First-principles data

When La2AgCuSi2 (#187) is calculated with DFT-r2SCAN (remark: doubtful: two programs disagree under PBEsol), the Drude plasma energy (along c) is 0.825 eV and the resistivity times mean free path, ρλ (along c) is 185.9 10⁻¹⁶ Ω m².